Computed values

At the DFT (LDA) level, Al2PN (space group R3m) shows a unit cell volume (hexagonal axes) of 351.5 Å³ and a number of atoms in the cell of 24. According to DFT (r2SCAN), DyCuIn₂Te₃ (space group R3m) has a unit cell volume (hexagonal axes, 21 atoms) of 643.6 Å³ and a volume per atom of 30.65 Å³. According to DFT (LDA), YWN₃ (space group P2₁/m) has a unit cell volume (10 atoms) of 149.1 Å³. At the TM level, SrCdAg₅ (space group I-4m2) shows a unit cell volume of 283.9 Å³, a number of formula units Z of 2 and a volume per atom of 20.28 Å³. According to DFT (PBEsol), Ti₂NbVO₈ (space group P2/m) has a unit cell volume of 127.6 Å³ and a number of formula units Z of 1. At the DFT (r2SCAN) level, strontium metaplumbate (space group Imma) shows a unit cell volume (Z = 4) of 298.5 Å³. At the DFT (PBEsol) level, marcasite-type ruthenium ditelluride shows a unit cell volume of 136.5 Å³, a number of formula units Z of 2 and a volume per atom of 22.76 Å³. At the rVV10 level, C₅H₈Cl₈Ta₂O₅ (space group P2₁/c) shows a unit cell volume (112 atoms) of 1760 Å³.